Computed values

crystal & space group & case & method & result \\
\hline
Ta2O5 & Cmmm & at 6 GPa & SevenNet-0 (machine-learned potential) & lowest ω_opt(Γ) (< 0 if imaginary) 20.98 cm^-1 \\
cubic CdTe(110) covered by tetragonal ZrO2(100) & - & - & r²SCAN+rVV10 with HSE06 band edges & valence band discontinuity ΔEv (positive if higher in the film) -2.41 eV; conduction band discontinuity ΔEc (positive if higher in the film) 1.99 eV \\
Ag2HgSiTe3Se & Cm, #8 & - & r²SCAN+rVV10 and r²SCAN & elastic constant C11 44.6 GPa; elastic constant C12 30.0 GPa; elastic constant C13 36.3 GPa; elastic constant C22 61.7 GPa; elastic constant C23 30.4 GPa; elastic constant C33 45.7 GPa \\
ZrIn3 & I4/mmm, #139 & - & r²SCAN & plasma energy 4.48 eV; RMS Fermi velocity 7.26 ×10⁵ m/s; λ × ρ0 18.5 ×10⁻¹⁶ Ω m²; minimum plasma frequency 4.16 eV; ħω_p (max) 4.63 eV; product of resistivity and electron mean free path along the most favourable axis 18.0 ×10⁻¹⁶ Ω m² \\